When LuSi2NbO8 (space group I-4m2) is calculated with r2SCAN, the calculated E_g (direct) is 3.267 eV.
We ran HSE06 on hexagonal lithium manganese borate and found that its electronic contribution to the dielectric constant is 2.96, its refractive index (RI) is 1.72, its birefringence Δn is 0.049, its below-gap reflectance is 0.070 and its electronic part of the polarisability (α_el) is 5.70 Å³ per formula unit.
When V2Ru5Ge (space group Pbam) is calculated with r2SCAN, the closest Ru–Ge contact distance is 2.48 Å and the closest V–Ru contact distance is 2.48 Å.
We ran PBEsol on the (311) surface of Ca2NiRh5B2 (space group P4/mbm) and found that its surface energy is 1.74 J m⁻².
We ran r2SCAN with HSE06 band edges on V_O in chromatite (calcium chromate) (Δμ at the growth limit of lowest defect ΔH_f) (remark: further charges may be stable) and found that its defect formation energy of the 0 charge state for E_F at the valence band edge is 2.51 eV.
We ran r2SCAN on Fe8BeB15 (space group P1) (remark: the magnetic order is undecided) and found that its maximum on-site magnetic moment is 0.17 μB, its saturation magnetization is 0.05 T, its magnitude of the spin polarization at the Fermi level is 67 % and its energy change from FM to the most stable non-FM ordering is 3 meV per magnetic atom.
We ran r2SCAN with spin–orbit coupling on electron transport in lithium scandate (space group I41/amd) and found that its Seebeck coefficient at 600 K and a carrier concentration of 1e+18 cm⁻³ is -573 μV/K, its Seebeck coefficient at 600 K and a carrier concentration of 1e+19 cm⁻³ is -376 μV/K, its Seebeck coefficient at 600 K and a carrier concentration of 1e+20 cm⁻³ is -192 μV/K and its Seebeck coefficient at 600 K and a carrier concentration of 1e+21 cm⁻³ is -96 μV/K.
When In2Al2P3Sb (space group R3m) is calculated with PBEsol, the formation energy from the elements is -0.23 eV atom⁻¹.
When HgPb2I3Cl (space group Cm) is calculated with HISS, the highest zone-center phonon frequency of the computed cell is 149.4 cm⁻¹.
We ran r2SCAN on ceria (CeO2) (space group Fm-3m) and found that its temperature coefficient of the band gap at 300 K is -0.48 meV/K, its zero-point renormalization of the band gap is -379 meV, its vibrational correction to the energy gap at 300 K including zero-point motion is -447 meV, its change in band gap from 0 to 300 K is -68 meV and its average electronic permittivity ε_el is 6.90. Measurements on it find an electronic permittivity of 5.31 (fluorite).
When ScZnAl2 (space group Ama2) is calculated with r2SCAN, the rigidity modulus is 55.9 GPa, the tensile modulus is 139 GPa, the transverse contraction ratio is 0.24, the calculated density is 4.06 g/cm³, the bulk modulus B is 89.6 GPa and the universal anisotropic index is 0.13.
When TiMo (space group C2/m) is calculated with LDA (remark: doubtful: it includes the strain energy of another functional's geometry), the formation energy from the elements is -0.12 eV atom⁻¹.
We ran r2SCAN on TaNb8Ge (space group R-3m) and found that its rigidity modulus is 31 GPa and its tensile modulus is 89 GPa.
When a vertical GaTe/ZrSe3 heterostructure of monolayers is calculated with r2SCAN+rVV10 with HSE06 band edges (remark: this method failed a lab check: barrier for holes), the valence band offset ΔE_v (positive if lower in GaTe) is -0.091 eV.
When In0.4375Al0.5625As0.25P0.75/In0.0625Ga0.9375As0.4375P0.5625 on GaAs(001) is calculated with HSE06 with spin–orbit coupling, the conduction band offset ΔE_c (positive if lower in In0.4375Al0.5625As0.25P0.75) is 0.0505 eV, the valence band offset ΔE_v (positive if lower in In0.0625Ga0.9375As0.4375P0.5625) is -0.429 eV, the calculated energy gap of In0.4375Al0.5625As0.25P0.75 is 2.08 eV and the calculated energy gap of In0.0625Ga0.9375As0.4375P0.5625 is 1.70 eV.
When Hf3GaC (space group Cmcm) is calculated with HSE06, the DOS near E_F (about ±0.4 eV) is 0.399 states/eV per atom.